r2SCAN with spin–orbit coupling gives C$_{26}$H$_{24}$Cd$_{2}$N$_{6}$O$_{14}$ (space group P$\bar{1}$) a spin-orbit-induced spin splitting in the valence band of 0.00 meV, a spin-splitting parameter α of the valence band of 0.00 eV Å, a spin-splitting energy ΔE (CB) of 0.00 meV and a spin-splitting coefficient α$_{CB}$ of 0.00 eV Å.

r2SCAN with spin–orbit coupling predicts that K$_{2}$NaAgSe$_{2}$ (space group Ibam) has a spin-orbit-induced spin splitting in the valence band of 0.00 meV, a spin-splitting parameter α of the valence band of 0.00 eV Å, a spin-splitting energy ΔE (CB) of 0.00 meV and a spin-splitting coefficient α$_{CB}$ of 0.00 eV Å.

r2SCAN with spin–orbit coupling gives C$_{8}$H$_{2}$Cl$_{5}$N (space group P2$_{1}$/m) a spin-orbit-induced spin splitting in the valence band of 0.00 meV, a spin-splitting parameter α of the valence band of 0.00 eV Å, a spin-splitting energy ΔE (CB) of 0.00 meV and a spin-splitting coefficient α$_{CB}$ of 0.00 eV Å.

r2SCAN with spin–orbit coupling predicts that Ba$_{2}$Be$_{2}$O(BO$_{3}$)$_{2}$ (space group P$\bar{6}$c2) has a spin-orbit-induced spin splitting in the valence band of 64 meV and a spin-splitting energy ΔE (CB) of 0.00 meV.

r2SCAN with spin–orbit coupling gives Nb$_{2}$Se$_{9}$ (space group C2/c) a spin-orbit-induced spin splitting in the valence band of 0.00 meV, a spin-splitting parameter α of the valence band of 0.00 eV Å, a spin-splitting energy ΔE (CB) of 0.00 meV and a spin-splitting coefficient α$_{CB}$ of 0.00 eV Å.

r2SCAN with spin–orbit coupling predicts that ScInSnF$_{6}$ (space group P3m1) has a spin-orbit-induced spin splitting in the valence band of 1 meV and a spin-splitting energy ΔE (CB) of 160 meV.

r2SCAN with spin–orbit coupling predicts that BiSiSe$_{3}$ (space group R$\bar{3}$) has a spin-orbit-induced spin splitting in the valence band of 0.00 meV, a spin-splitting parameter α of the valence band of 0.00 eV Å, a spin-splitting energy ΔE (CB) of 0.00 meV and a spin-splitting coefficient α$_{CB}$ of 0.00 eV Å.

r2SCAN with spin–orbit coupling predicts that Tl$_{6}$AtBr$_{5}$ (space group C2/m) has a spin-orbit-induced spin splitting in the valence band of 0.00 meV, a spin-splitting parameter α of the valence band of 0.00 eV Å, a spin-splitting energy ΔE (CB) of 0.00 meV and a spin-splitting coefficient α$_{CB}$ of 0.00 eV Å.

r2SCAN with spin–orbit coupling predicts that Ba3Y2MoO9 (space group P-3m1) has a spin-orbit-induced spin splitting in the valence band of 0.00 meV, a spin-splitting parameter α of the valence band of 0.00 eV Å, a spin-splitting energy ΔE (CB) of 0.00 meV and a spin-splitting coefficient α$_{CB}$ of 0.00 eV Å.

r2SCAN with spin–orbit coupling gives La$_{2}$BiCuSe$_{5}$ (space group Cmc2$_{1}$) a spin-orbit-induced spin splitting in the valence band of 7 meV, a spin-splitting parameter α of the valence band of 0.06 eV Å and a spin-splitting energy ΔE (CB) of 410 meV.

r2SCAN with spin–orbit coupling gives C11H9ClN4OS2 (space group P-1) a spin-orbit-induced spin splitting in the valence band of 0.00 meV, a spin-splitting parameter α of the valence band of 0.00 eV Å, a spin-splitting energy ΔE (CB) of 0.00 meV and a spin-splitting coefficient α$_{CB}$ of 0.00 eV Å.

r2SCAN with spin–orbit coupling gives K2Ac2Hf3O10 (space group I4/mmm) a spin-orbit-induced spin splitting in the valence band of 0.00 meV, a spin-splitting parameter α of the valence band of 0.00 eV Å, a spin-splitting energy ΔE (CB) of 0.00 meV and a spin-splitting coefficient α$_{CB}$ of 0.00 eV Å.

r2SCAN with spin–orbit coupling predicts that Ba$_{5}$Ta$_{2}$O$_{9}$(O$_{2}$) (space group C2/c) has a spin-orbit-induced spin splitting in the valence band of 0.00 meV, a spin-splitting parameter α of the valence band of 0.00 eV Å, a spin-splitting energy ΔE (CB) of 0.00 meV and a spin-splitting coefficient α$_{CB}$ of 0.00 eV Å.

r2SCAN with spin–orbit coupling predicts that CsRbZn$_{2}$As$_{2}$ (space group P$\bar{3}$m1) has a spin-orbit-induced spin splitting in the valence band of 0.00 meV, a spin-splitting parameter α of the valence band of 0.00 eV Å, a spin-splitting energy ΔE (CB) of 0.00 meV and a spin-splitting coefficient α$_{CB}$ of 0.00 eV Å.

r2SCAN with spin–orbit coupling predicts that CsCdAuTe$_{2}$ (space group Cmme) has a spin-orbit-induced spin splitting in the valence band of 0.00 meV, a spin-splitting parameter α of the valence band of 0.00 eV Å, a spin-splitting energy ΔE (CB) of 0.00 meV and a spin-splitting coefficient α$_{CB}$ of 0.00 eV Å.

r2SCAN with spin–orbit coupling gives KAg$_{3}$Te$_{2}$ (space group C2/m) a spin-orbit-induced spin splitting in the valence band of 0.00 meV, a spin-splitting parameter α of the valence band of 0.00 eV Å, a spin-splitting energy ΔE (CB) of 0.00 meV and a spin-splitting coefficient α$_{CB}$ of 0.00 eV Å.